Simulation summary

compound & functional & remark & isotropic pressure [GPa] \\
\hline
a-Si0.58N0.29C0.08H0.05 (ρ = 2.353 g/cm³) & r2SCAN+rVV10 & a learned potential made the glass & -4.1 \\
a-C0.82H0.18 (ρ = 2.378 g/cm³) & r2SCAN+rVV10 & a learned potential made the glass & 5.0 \\
a-B0.6N0.4 (ρ = 2.316 g/cm³) & r2SCAN+rVV10 & a learned potential made the glass & -0.7 \\
a-C0.56Si0.44 (ρ = 2.352 g/cm³) & r2SCAN+rVV10 & a learned potential made the glass & -8.2 \\